Computed values

| compound | space group | case | functional | remark | κ_ph at 300 K along the most thermally conductive direction, from the BTE at the HSE06 level [W m-1 K-1] | direction-averaged LTC in the isotopically pure limit at 300 K (phonon BTE at the HSE06 level) [W m-1 K-1] | 300 K lattice thermal conductivity (LTC) along a from the Peierls–Boltzmann equation using HSE06 [W m-1 K-1] | HSE06 phonon thermal conductivity in the b direction at 300 K from Boltzmann transport theory [W m-1 K-1] | phonon thermal conductivity along c at 300 K from Boltzmann transport calculations with the HSE06 hybrid functional [W m-1 K-1] |
|---|---|---|---|---|---|---|---|---|---|
| SrMn2P2 | I4/mmm | temperature: 300 | hybrid DFT (HSE06) | without scattering by spins | 4.23 | 3.49 | 4.23 | 4.23 | 1.99 |